Simulation summary

PET-OMat-S (machine-learned potential) gives Zn2LaInSi (space group I4mm) a lowest optical phonon frequency at Γ (imaginary shown as negative) of 32.60 cm^-1.
r2SCAN gives monoclinic Ba3 Si4 Zn2 (space group #12) an ω$_p$ of 2.0 eV, a Fermi velocity v$_F$ (rms) of 0.39 ×10⁶ m/s, an Allen–Dynes logarithmically averaged phonon energy of 16 meV, a ħω̄_2 of 21 meV, a λ⟨ω²⟩ of 120 meV² and a phonon energy ħω where cumulative λ(ω) reaches λ/2 of 17 meV.
PBEsol predicts that orthorhombic As1 Nb1 P1 Ta1 (space group #44) has a bulk modulus K of 197 GPa.
G₀W₀@r2SCAN predicts that tetragonal Cu3 Sn1 (space group #139) has a G0W0 electron lifetime at 2 eV of 14.8 fs, a hot-electron inelastic mean free path at 2 eV calculated with G0W0 of 19.4 nm, a hot-electron inelastic mean free path at 5 eV calculated with G0W0 of 4.3 nm, a quasihole lifetime at 2 eV from one-shot GW of 22.6 fs and a hole IMFP at 2 eV (G0W0) of 10.9 nm.
r2SCAN+rVV10 gives a-GeAsTeSe (atomic ratio Ge:As:Te:Se = 29:21:42:8) (remark: a learned potential made the glass; its conductivities tend to be high) a Cahill-Pohl minimum thermal conductivity at 300 K of 0.27 W/(m·K), a κ$_{min}$ (Cahill-Pohl, high-T limit) of 0.28 W/(m·K), a longitudinal sound speed c$_L$ of 2.38 km s⁻¹ and a transverse sound speed c$_T$ of 1.29 km s⁻¹.
r2SCAN gives orthorhombic Al4 Ge1 S10 Zr1 (space group #38) an atomic volume of 20.7 Å3/atom.
r2SCAN gives tetragonal H6 K2 N3 Na1 (space group #84) a Fröhlich polaron constant α of conduction electrons of 4.04, a polaronic binding energy of a conduction electron of 154 meV, a conduction-band polaron mass of 1.2 m_e, a Fröhlich coupling constant α for holes of 18.8 and a mean energy of the longitudinal polar phonons of 36 meV.
r2SCAN predicts that FeNi3Ga2 (space group P-3m1) has a density of electronic states at ε$_F$ of 0.60 per eV per atom.
r2SCAN gives tetragonal Ir1 Na4 O4 (space group #87) an electron effective mass m* of 13.00 m_e.
r2SCAN gives hexagonal In3 La3 Pd2 (space group #189) an orbital-resolved DOS at E$_F$ for La 5d (eV⁻¹ per La atom) of 0.85, an orbital-resolved DOS at E$_F$ for La 4f (eV⁻¹ per La atom) of 0.12, an orbital-resolved DOS at E$_F$ for Pd 4d (eV⁻¹ per Pd atom) of 0.14, an orbital-resolved DOS at E$_F$ for In 5s (eV⁻¹ per In atom) of 0.041 and an orbital-resolved DOS at E$_F$ for In 5p (eV⁻¹ per In atom) of 0.64.
HSE06 predicts that rhombohedral Cu5 W1 (space group #155) has a calculated energy gap of 0.00 eV.
r2SCAN with HSE06 band edges predicts that O vacancy in tetragonal SrSnO3 (space group I4/mcm) (site 4a at 0 0 0.25, in the growth that favours it most) has a formation energy E$_f$ of the defect with charge +2 for a Fermi level at the top of the valence band of -3.87 eV.
r2SCAN gives monoclinic Mn1 S7 Y4 (space group #8) a net magnetic moment μ of 0.00 Bohr magnetons per atom.
HSE06 predicts that P$_{\mathrm{Sc}}$ in a-Sc$_2$O$_3$ (site average) (remark: this method missed its lab check; a learned potential made the glass) has a vertical charge transition level above the VBM, charge +1 to +2 of 1.61 eV, a vertical trap depth below the conduction band edge for q = +1 → +2 of 3.96 eV, a vertical charge transition level above the VBM, charge +1 to 0 of 4.96 eV, a vertical trap depth below the conduction band edge for q = +1 → 0 of 0.61 eV, a vertical charge transition level above the VBM, charge 0 to +1 of 0.66 eV and a vertical trap depth below the conduction band edge for q = 0 → +1 of 4.82 eV.
r2SCAN+rVV10 with HSE06 band edges predicts that W$_{\mathrm{Nb}}$ in tetragonal Ag1 Cu2 Nb1 Se4 (space group #111) (at the defect's most favorable μ limit) has a formation energy E$_f$ of the defect with charge +1 for a Fermi level at the top of the valence band of 0.15 eV and a formation energy E$_f$ of the defect with charge -1 for a Fermi level at the top of the valence band of 3.39 eV.
r2SCAN predicts that tetragonal Ir1 Mg2 Pt9 (space group #123) has a distance between the nearest magnesium and platinum atoms of 2.76 Å, a distance between the nearest iridium and platinum atoms of 2.77 Å and a nearest-neighbour Pt–Pt distance of 2.77 Å.
HSE06+D3(BJ) predicts that trigonal Nb1 Se6 Sn3 Te2 (space group #156) has a calculated energy gap of 0.00 eV.
HSE06 gives triclinic lithium diarsenate (space group #2) a calculated energy gap of 6.00 eV.
r2SCAN predicts that orthorhombic Ga2 P1 Rh5 (space group #55) has an imaginary part of the dielectric constant due to interband transitions at 3 eV of 13 and an imaginary part of the dielectric constant due to interband transitions at 5 eV of 8.7.
r2SCAN+rVV10 predicts that Fm-3m NbN(100) on Fm-3m MgO(100), fit 2 (remark: this method failed a lab check: work of separation) has a work of separation of 2.29 J m⁻².
r2SCAN predicts that gamma-tellurium(IV) oxide has a c$_v$ at 298 K of 0.367 J/(g K).
r2SCAN predicts that the interface between a-Sc$_2$Zn$_2$O$_5$ and GaN (remark: a learned potential made the glass) has a volumetric mass density of the gate dielectric of 4.424 g/cm³ and an electronic dielectric constant of the gate insulator of 4.019.
rVV10 gives trigonal Hf2 Nb1 Se2 Te4 (space group #156) (+1.5% [11-20] uniaxial strain) (remark: without LO-TO splitting) a highest-frequency Γ mode without LO–TO splitting of 229 cm^-1.
r2SCAN gives Na$_{\mathrm{Y}}$ in zircon-type yttrium vanadate (1 out of 6) a substitution energy of 10.87 eV.
PBEsol predicts that tetragonal iron mononitride (space group #139) has a density of 7.177 g/cm³, an average nearest-neighbor distance of 2.003 Å, a lattice constant a of 2.840 Å, a lattice parameter c of 4.007 Å and an average of the 6 shortest interatomic distances from the Fe site of 2.007 Å.
r2SCAN gives tetragonal Al1 B1 S4 Zn1 (space group #82) (T = 300 K) a phonon thermal conductivity along the a axis of 13 W/(m·K), a b-direction phonon thermal conductivity k$_{ph}$ of 13 W/(m·K) and a c-axis phonon thermal conductivity k$_{ph}$ of 16 W/(m·K).
HSE06 predicts that monoclinic Br1 Cl1 Ge1 H2 O2 Sr1 (space group #8) has a calculated energy gap of 3.80 eV.
r2SCAN with HSE06 band edges predicts that O vacancy in La2O2Te (space group I4/mmm) (in the growth that favours it most) (remark: further charges may be stable) has an E$_{form}$ (E$_F$ at midgap) of -0.30 eV.
r2SCAN+rVV10 gives P4/nmm TaMoN(001) on F-43m CdTe(100) a shortest film–substrate distance of 2.45 Å and a dipole potential step across the interface of -0.996 eV.
r2SCAN+rVV10 gives rhombohedral Al1 Se1 Sn1 (space group #166) an imaginary part of the dielectric constant due to interband transitions at 0.5 eV of 9.2, an imaginary part of the dielectric constant due to interband transitions at 0.75 eV of 5.7, an imaginary part of the dielectric constant due to interband transitions at 1 eV of 1.3, an imaginary part of the dielectric constant due to interband transitions at 1.25 eV of 0.85, an imaginary part of the dielectric constant due to interband transitions at 1.5 eV of 1.1 and an imaginary part of the dielectric constant due to interband transitions at 2 eV of 2.5.
HSE06 gives trigonal Mo1 N36 W18 Zn17 (space group #164) a calculated energy gap of 0.00 eV.
GW (G₀W₀@r2SCAN) gives C20F18N4 (space group P-1) a calculated E$_g$ (direct) of 4.211 eV.